Crystal	Space group	Functional	Theoretical E_g [eV]
SrZrP2	R3m	HSE06	0.00
SrCd2UO6	R3, rhombohedral	HSE06	3.83